Q: What does r2SCAN give for NaAgCO₃ in C2/c?
A: The hole eff. mass (2° from c) is 0.85 m₀, the hole effective mass mh* at 2° from the (100) normal is 3.5 m₀ and the effective hole mass parallel to b is 14 m₀.

Task: estimate the r²SCAN+rVV10 result for C₁₆H₂₈Cl₂N₄PdS₂ in P-1.
Answer: avg. Bader vol. (N) 10.9 Å^3, avg. Bader vol. (H) 6.5 Å^3, avg. Bader vol. (Pd) 19.2 Å^3, avg. Bader vol. (C) 9.4 Å^3, avg. Bader vol. (S) 27.9 Å^3 and avg. Bader vol. (Cl) 30.2 Å^3

Q: What does r2SCAN give for the Mg-Ag-Au compound MgAg₃Au in Cmcm?
A: The abs. cross section per particle volume (small sphere in water, 400–700 nm) is 36 μm²/μm³ and the abs. cross section per particle volume (small sphere in water, 700–1350 nm) is 1.1 μm²/μm³.

Q: What does r2SCAN give for the Sr-Mg-Ag compound SrMgAg₅ in I-4m2 (+0.75% uniaxial strain along [001])?
A: The lowest optical phonon frequency at Γ (imaginary shown as negative) is 64.19 cm^-1.

Q: What does r²SCAN0 give for C2INO in P-1?
A: The computed lowest direct bandgap is 4.480 eV.

Task: estimate the r2SCAN result for the gold lead phosphide Au₄PbP₁₀ in R3m.
Answer: P–P nearest-neighbor distance 2.19 Å, shortest Au–P distance 2.37 Å and shortest Pb–P distance 2.92 Å

Task: estimate the r2SCAN result for the Sc-Nb-Ni compound ScNbNi₆ in Pmm2.
Answer: elastic stiffness constant C11 341 GPa, elastic stiffness constant C12 126 GPa, elastic stiffness constant C13 147 GPa, elastic stiffness constant C22 301 GPa, elastic stiffness constant C23 132 GPa and elastic stiffness constant C33 268 GPa

Q: What does r2SCAN give for Hf₄GeC₂P in P-6m2?
A: The mean atomic volume is 16 Å³ per atom.